formula	space group	method	result
Ti4GeC2	Cmcm	DFT (r2SCAN)	unit cell volume (Z = 4) 361.2 Å³
Pb2Mg6Se4Te3S	Fmm2	DFT (PBEsol)	unit cell volume 1978 Å³; number of formula units Z 4
Co3B7O13I	R3c	r²SCAN+U	volume of the unit cell (hexagonal axes) 1352 Å³; number of formula units Z 6
ThPo2Te3	Cmcm	r²SCAN+D4	unit cell volume (Z = 4) 980.4 Å³; volume per atom 40.85 Å³